Simulation summary

At the LDA (VWN) level, YLuBi2 [P4/mmm] shows an electronic DOS in a window of about ±0.2 eV centered on the Fermi energy of 0.140 states/eV per atom.

At the r2SCAN level, SrGaGe2 [P-3m1] shows a formation energy of -0.46 eV/atom.

At the r2SCAN level, Ca3AgGa2 [Cmmm, #65] shows an imaginary part of the dielectric constant due to interband transitions at 0.5 eV of 35, an imaginary part of the dielectric constant due to interband transitions at 0.75 eV of 28, an imaginary part of the dielectric constant due to interband transitions at 1 eV of 19, an imaginary part of the dielectric constant due to interband transitions at 1.25 eV of 14, an imaginary part of the dielectric constant due to interband transitions at 1.5 eV of 11 and an imaginary part of the dielectric constant due to interband transitions at 2 eV of 8.1.

According to PBEsol, FeAuGa2 [Pmma] has an electronic DOS in a window of about ±0.4 eV centered on the Fermi energy of 0.663 states/eV per atom, a spin polarisation of the electronic states near the Fermi level of -33.34 % and a highest spin magnetic moment among all atomic sites of 1.133 μB.

At the r²SCAN+rVV10 level, anhydrous carnotite (KUVO6) shows a calculated density of 5.10 g cm⁻³, a decomposition energy ΔEd (compound minus competing phases) of -46 meV per atom and a cohesive energy per atom of 6.15 eV/atom.

According to r²SCAN+rVV10 shifted to the HSE06 gap, CsS3 [P-1] has a refractive index extrapolated to infinite wavelength of 2.11, a clamped-ion dielectric permittivity ε(∞) of 4.45, a RI at 589 nm of 2.31, a long-wavelength birefringence of 0.380, a birefringence (λ = 589 nm) of 0.566 and an energy at which direct absorption first reaches 1 per micrometre of 2.49 eV.

According to r²SCAN+U, the (111) surface plane of TiV2O4 [Fd-3m, #227] (outermost layer a half layer of V, subsurface 4 O, from the bulk band edges) has an E_vac − E_VBM of 3.19 eV.

At the r2SCAN level, La2Hf2O7 [P21] shows a density-of-states mass of conduction electrons of 5.9 m₀, an effective density of states at the conduction band edge at 300 K of 3.6e+20 cm^-3, an energy of the next conduction band above the lowest one of 0.00 eV, a hole effective mass mh* of 10 m₀, an effective hole mass for density of states calculations of 9.4 m₀ and a valence band effective density of states Nv at 300 K of 7.2e+20 cm^-3.

At the r2SCAN level, La4Fe3IrSi4 [P-4m2, #115] shows a D(EF) with spin-orbit interaction of 0.67 per eV per atom and a cohesive energy per atom with spin-orbit coupling (SOC) of 5.12 eV/atom.

At the r2SCAN level, Ti2IrAu2 [Cmmm, #65] shows an electron occupation of the 3d subshell per titanium atom of 2.9, an occupied Ti 3d band center relative to the Fermi level of -2.26 eV, an electron occupation of the 5d subshell per iridium atom of 7.9, an occupied Ir 5d band center relative to the Fermi level of -3.53 eV, an electron occupation of the 5d subshell per gold atom of 9.7 and an occupied Au 5d band center relative to the Fermi level of -4.87 eV.

According to r²SCAN+rVV10, C14H8Br2 [P21] has an average C Bader charge of -0.02 e, an average H Bader charge of 0.06 e and an average Br Bader charge of -0.10 e.

At the r²SCAN-L level, Mn3Al [P4/mmm, #123] shows a mean atomic volume of 11.2 Å^3/atom.

At the r2SCAN level, CaHfN2 [R-3m] (at 600 K) shows a 50% quantile of the κL-weighted phonon frequency distribution of 111 cm-1 and a 90% quantile of the κL-weighted phonon frequency distribution of 300 cm-1.

According to r2SCAN, ScTiGe4 [Amm2] has a calculated energy gap of 0.00 eV.

According to r²SCAN+rVV10, K3Tl3SrI8 [R-3m, #166] has an electron occupation of the 3p subshell per potassium atom of 6.0, an occupied K 3p band centre relative to the VBM of -12.80 eV, an electron occupation of the 6s subshell per thallium atom of 2.0, an occupied Tl 6s band centre relative to the VBM of -3.66 eV, an electron occupation of the 6p subshell per thallium atom of 0.9 and an electron occupation of the 5p subshell per iodine atom of 5.6.

At the r2SCAN level, the (110) surface plane of L12 LiAl3 (outermost layer LiAl, subsurface 2 Al and, on the other side, outermost layer 2 Al, subsurface LiAl) shows a mean surface energy γ of 0.99 J m-2 and a mean direction-averaged surface stress (tensile positive) of 1.1 N/m.

At the an optimally tuned hybrid (PBE-based, with a spin-orbit correction) level, InGaP2 [Pna21, #33] shows a calculated Eg,dir − Eg,fund (OT hybrid functional) of 0.00 eV.

At the TM level, MgCd3Hf4N8 [C2, #5] shows a reciprocal of the direction-averaged inverse hole effective mass of 1.488 m₀.

According to r2SCAN, sodium rhenate(VII) [I41/a, #88] has a Froehlich coupling parameter of the electron polaron of 7.02, a hole–LO-phonon Fröhlich coupling αh of 7.70 and a mean longitudinal optical phonon energy of 38 meV.

According to SOGGA, the (10-10) surface plane of Ti2Co3Si [P63/mmc, #194] (slab thickness = 4.1 Å) (remark: doubtful: it includes the strain energy of another functional's geometry) has a γ_surf of 3.03 J m-2.

According to r²SCAN+rVV10, FrRbTe5 [Cm] has a formation energy of -0.64 eV/atom.

At the r²SCAN + SOC level, Rb2LaBiSe4 [P2/m, #10] shows a spin-splitting energy ΔE (VB) of 0.00 meV, a valence-band spin-splitting coefficient α of 0.00 eV Å, an energy separation of the spin-split conduction bands of 0.00 meV and a conduction-band spin-splitting coefficient α of 0.00 eV Å.

According to r²SCAN+rVV10, melt-quenched amorphous SiO2-B2O3 (molar ratio 73.4:26.6) (remark: a learned potential made the glass; the cells have voids) has a glass-limit thermal conductivity at 300 K from Cahill's formula of 0.92 W m⁻¹ K⁻¹, a Cahill-Pohl minimum thermal conductivity at high temperature of 1.0 W m⁻¹ K⁻¹, a vL of 4.93 km/s and a shear sound velocity of 2.92 km/s.

According to r²SCAN+rVV10, CrGeS3 [P21/m, #11] has a hull distance of 46 meV per atom, a cohesive energy per atom of 4.07 eV/atom and a calculated density of 3.91 g cm⁻³.

At the r²SCAN+rVV10 level, BaBi2 [Cmcm, #63] shows a mean atomic volume of 36.7 Å^3/atom.

At the HSE06 level, LiAg16Hg6RuSi8O32 [P1, #1] shows a calculated smallest valence-to-conduction band separation at the same k-point of 1.60 eV.

At the rVV10 level, a freestanding sheet of Mo3S2Se3Te [Cm, #8] (2 ML) shows an energy of cleavage of 0.52 J m-2.

At the PBEsol level, BaCa2PAs [P4mm, #99] shows a mean atomic volume of 35.1 Å^3/atom.

According to HSE06 + SOC, Si3As4 [P-43m, #215] has an electrical conductivity per relaxation time σ/τ of the undoped material at 600 K of 0.0021 ×10¹⁸ per Ω m s and an electrical conductivity per relaxation time σ/τ of the undoped material at 900 K of 0.074 ×10¹⁸ per Ω m s.

At the r2SCAN level, WPt2Cu [P4/mmm, #123] (+1.5% (100) biaxial strain) shows a lattice parameter c of 7.551 angstrom, a calculated density of 18.07 g cm⁻³, an average nearest-neighbor distance ⟨dNN⟩ of 2.717 angstrom, a shortest bond length from Cu to its first coordination sphere of 2.706 angstrom, a maximum distance from Cu to its first-shell neighbors of 2.821 angstrom and a (100) out-of-plane strain of -1.056 %.

According to r²SCAN+rVV10, the 119Sn Mössbauer effect in suredaite (PbSnS3) has a tin isomer shift referenced to SnO2 or CaSnO3 of 1.13 mm/s, a tin quadrupole splitting Δ of 0.44 mm/s, an electric field gradient Vzz at Sn of -5.07 ×10²¹ V/m² and a quadrupole asymmetry parameter for tin of 0.57.

According to r2SCAN, YNiSb [P63/mmc, #194] has an imaginary part of the dielectric constant due to interband transitions at 0.5 eV of 36, an imaginary part of the dielectric constant due to interband transitions at 0.75 eV of 28, an imaginary part of the dielectric constant due to interband transitions at 1 eV of 18, an imaginary part of the dielectric constant due to interband transitions at 1.25 eV of 15, an imaginary part of the dielectric constant due to interband transitions at 1.5 eV of 20 and an imaginary part of the dielectric constant due to interband transitions at 2 eV of 13.